First-principles data

At the r²SCAN+rVV10 level, amorphous Si66Ca34 oxynitride with 59% N (remark: a learned potential made the glass; this method failed its lab check; its conductivities tend to be low) shows a Allen-Feldman thermal conductivity (100 K) of 0.446 W/(m K), a Allen-Feldman thermal conductivity (150 K) of 0.645 W/(m K), a Allen-Feldman thermal conductivity (200 K) of 0.786 W/(m K), a Allen-Feldman thermal conductivity (250 K) of 0.886 W/(m K), a Allen-Feldman thermal conductivity (400 K) of 1.06 W/(m K) and a Allen-Feldman thermal conductivity (500 K) of 1.12 W/(m K). At the r²SCAN+rVV10 level, amorphous Se-Sb (42 at.% Sb, balance Se) (remark: a learned potential made the glass; this method failed its lab check; its conductivities tend to be low) shows a Allen-Feldman thermal conductivity (600 K) of 0.182 W/(m K). At the r²SCAN+rVV10 level, amorphous SiN₀.₆₁₃ (ρ = 2.821 g/cm³) (remark: a learned potential made the glass; this method failed its lab check; its conductivities tend to be low) shows a Allen-Feldman thermal conductivity (100 K) of 0.453 W/(m K), a Allen-Feldman thermal conductivity (150 K) of 0.678 W/(m K), a Allen-Feldman thermal conductivity (200 K) of 0.830 W/(m K), a Allen-Feldman thermal conductivity (250 K) of 0.933 W/(m K), a Allen-Feldman thermal conductivity (400 K) of 1.09 W/(m K) and a Allen-Feldman thermal conductivity (500 K) of 1.14 W/(m K). At the r²SCAN+rVV10 level, amorphous AlYON (23.5 at.% Al, 20.8 at.% Y, 34 at.% O and 21.7 at.% N) (remark: a learned potential made the glass; this method failed its lab check; its conductivities tend to be low) shows a Allen-Feldman thermal conductivity (600 K) of 1.08 W/(m K).